Calculated properties

| crystal | space group | method | energy of mixing ΔE_mix (reference states: CsBrF6 and RbBrF6, both in space group R-3m) [meV/atom] |
|---|---|---|---|
| rhombohedral RbCsBr2F12 | R-3m | hybrid DFT (HSE06) | 1.207 |